Computed values

C7H9NO2S (space group #1) (under 1 GPa pressure) was studied in HSE06+D3, where its longest O bond length in the first coordination shell equals 1.431 Å and its ΔV/V equals -6.409 %.